Calculated properties

Task: estimate the r²SCAN result for CePuPt2As2 (space group P-3m1).
Answer: magnitude of ms(Ce) with SOC 0.96 μ_B and magnitude of ms(Pu) with SOC 4.77 μ_B